Calculated properties

We ran SG4 on SrBi2O6 (space group P-31m) and found that its unit-cell volume (Z = 1) is 144.9 Å³.
When Cu4PbSrO4 (space group No. 119) is calculated with TM (remark: doubtful: the cell isn't fully relaxed), the unit-cell volume (20 atoms) is 289.6 Å³.
When GaZnCsF6 (space group No. 149) is calculated with LDA, the unit-cell volume (9 atoms) is 150.0 Å³ and the volume per atom is 16.67 Å³.
We ran r²SCAN on LiBe4AlN4 (space group P2/m) and found that its unit-cell volume is 69.60 Å³ and its number of formula units Z is 1.
When BiCaBaF (space group No. 129) is calculated with r²SCAN, the unit-cell volume is 244.5 Å³ and the number of formula units Z is 2.
We ran GGA-PBEsol on GaZn3Ba (space group No. 107) and found that its unit-cell volume (10 atoms) is 211.4 Å³ and its volume per atom is 21.14 Å³.
When 9R copper is calculated with LDA, the unit-cell volume (hexagonal axes, 9 atoms) is 98.63 Å³.
When NaH3Se2O6 (sodium trihydrogen selenite) (space group No. 14) is calculated with r²SCAN, the unit-cell volume is 285.8 Å³ and the number of formula units Z is 2.
When covellite CuS (space group P63/mmc) is calculated with GGA-PBEsol, the unit-cell volume is 195.8 Å³ and the number of atoms in the cell is 12.
We ran vdW-DF-C09 on FeLiN (space group No. 186) and found that its unit-cell volume is 62.75 Å³ and its number of atoms in the cell is 6.
When RuSe2 (ruthenium diselenide) (space group No. 12) is calculated with r2SCAN+D3(BJ), the unit-cell volume is 242.3 Å³, the number of atoms in the cell is 12 and the volume per atom is 20.19 Å³.
When IrPtO4 (space group Cmmm) is calculated with GGA-PBEsol, the unit-cell volume (Z = 2) is 129.2 Å³.
When Ti2SSe3 (space group P3m1) is calculated with PBE+D3(BJ), the unit-cell volume is 122.5 Å³ and the number of atoms in the cell is 6.
We ran SevenNet-l3i5 (machine-learned potential) on Al3Ga3Ni2Pt2 (space group No. 6) and found that its unit-cell volume is 152.8 Å³, its number of formula units Z is 1 and its volume per atom is 15.28 Å³.
When AgTeO3 (space group No. 11) is calculated with r2SCAN+rVV10, the unit-cell volume is 271.0 Å³ and the number of atoms in the cell is 20.
We ran GGA-PBEsol on ZrN (zirconium nitride) (space group No. 194) and found that its unit-cell volume is 49.13 Å³, its number of formula units Z is 2 and its volume per atom is 12.28 Å³.